Calculated properties

[r2SCAN+rVV10] C9H21P in P-1: volume of the conventional unit cell (Z = 2) = 494.8 Å³
[MACE-MPA-0+D3(BJ) (machine-learned potential)] PbCdBr2I2 in C2/m: volume of the conventional unit cell (12 atoms) = 425.0 Å³
[DFT (r2SCAN)] lutetium monosilicide (LuSi) in Cmcm: unit cell volume (8 atoms) = 158.7 Å³, volume per atom = 19.83 Å³
[hybrid DFT (HSE06)] ScCuS2 in P-421m: cell volume V (8 atoms) = 142.3 Å³, volume per atom = 17.79 Å³